First-principles data

crystal & space group & method & ΔE$_{f}$ [eV per atom] \\
\hline
Al3 As2 Ga1 P2 & #6 & DFT-r2SCAN & -0.63 \\
Ag1 Er2 Pd1 & #123 & PET-OMat-S (machine-learned potential) & -0.63 \\
HgZn2Te3 & Imm2 & DFT-HSE06 & -0.50 \\
C$_{4}$H$_{4}$Br$_{2}$CuN$_{8}$O$_{6}$ & #14 & r²SCAN+rVV10 & 0.16 \\